Computed values

Cd6S5Te (P3m1); MACE-MPA-0 (machine-learned potential); unit cell volume: 335.0 Å³; number of atoms in the cell: 12
ordered Ge0.5Si0.5O2 (Cmmm); LDA; unit cell volume: 100.9 Å³; number of atoms in the cell: 12